Simulation summary

With HSE06 + spin-orbit coupling, we obtain for Ba2HfS2Se2 [I4/mmm] a undoped Seebeck coefficient (a, 600 K) of -915 μV/K, a undoped Seebeck coefficient (a, 900 K) of -635 μV/K, a undoped Seebeck coefficient (c, 600 K) of 1300 μV/K and a undoped Seebeck coefficient (c, 900 K) of 979 μV/K.